Computed values

According to r2SCAN + spin-orbit coupling, CuVO3 in Cm has a r2SCAN gap with the coupling of 0.95 eV.
At the r2SCAN + spin-orbit coupling level, Bi3GaTe6 in Cmc21 shows a r2SCAN gap with the coupling of 0.22 eV.
At the r2SCAN + spin-orbit coupling level, C7H12O2 in P21 shows a r2SCAN gap with the coupling of 5.33 eV.
At the r2SCAN + spin-orbit coupling level, K3La(PO4)2 in P21/m shows a r2SCAN gap with the coupling of 5.23 eV.
According to r2SCAN + spin-orbit coupling, LiI2Br in P1 has a r2SCAN gap with the coupling of 1.21 eV.
At the r2SCAN + spin-orbit coupling level, InSiSe3 in C2/m shows a r2SCAN gap with the coupling of 0.93 eV.
According to r2SCAN + spin-orbit coupling, Cs3LaI6 in P42/m has a r2SCAN gap with the coupling of 3.41 eV.
At the r2SCAN + spin-orbit coupling level, C28H34N4O4 in P-1 shows a r2SCAN gap with the coupling of 2.63 eV.
At the r2SCAN + spin-orbit coupling level, orthorhombic aluminium molybdate shows a r2SCAN gap with the coupling of 4.22 eV.
According to r2SCAN + spin-orbit coupling, Na2LiTlBr4 in Cmcm has a r2SCAN gap with the coupling of 4.04 eV.
At the r2SCAN + spin-orbit coupling level, C3H5N9O4 in P21/m shows a r2SCAN gap with the coupling of 1.79 eV.
At the r2SCAN + spin-orbit coupling level, C20H17F5N2O2 in P1 shows a r2SCAN gap with the coupling of 4.21 eV.
At the r2SCAN + spin-orbit coupling level, Ru4H3BC12O12 in Cm shows a r2SCAN gap with the coupling of 2.83 eV.
According to r2SCAN + spin-orbit coupling, Cs6H5I in C2/m has a r2SCAN gap with the coupling of 3.32 eV.
Measurements on BaAl2S4 (cubic, Pa-3) find a band gap of 4.1 eV. According to r2SCAN + spin-orbit coupling, BaAl2S4 (barium aluminum sulfide) in I422 has a r2SCAN gap with the coupling of 4.23 eV.
According to r2SCAN + spin-orbit coupling, Fr2NaAsF6 in Fm-3m has a r2SCAN gap with the coupling of 4.93 eV.